DFT results

crystal, space group, functional, conventional cell volume [Å³], number of formula units Z, volume per atom [Å³]
Bi₆S₂Se₃Te₄, Cm, PBE+D3(BJ), 895.3, 2, 29.84